DFT (PBEsol) run on InGa2AlSe6 (R3) finished: unit-cell volume (hexagonal axes) = 675.3 Å³, number of formula units Z = 3
r²SCAN+U run on nickel molybdate (I4_1md) finished: unit cell volume (Z = 4) = 258.2 Å³